DFT results

Ba2La3Ti2Nb2O15 in P-3c1 was studied in r²SCAN+U, where its volume of the conventional unit cell (48 atoms) equals 645.6 Å³. Tb5Se4 in R-3m was studied in r²SCAN+rVV10, where its volume of the unit cell (hexagonal axes) equals 678.2 Å³, its number of formula units Z equals 3 and its volume per atom equals 25.12 Å³. LuAgBr4 (lutetium silver bromide) in No. 13 was studied in r²SCAN+rVV10, where its cell volume V equals 351.4 Å³ and its number of formula units Z equals 2. Within rev-vdW-DF2, BaSrBiBr (barium strontium bismuth bromide) in No. 166 is found to have a unit cell volume (hexagonal axes, Z = 6) of 1037 Å³.